Computed values

Within GFN1-xTB (tight binding), B4PN3 in P-43m, cubic is found to have a theoretical Vickers hardness (H_v, empirical model) of 36.34 GPa, an aggregate compressional wave velocity V_P of 13.70 km/s, a transverse elastic wave velocity in the polycrystal of 8.582 km/s and a Debye temperature (elastic) of 1445 K.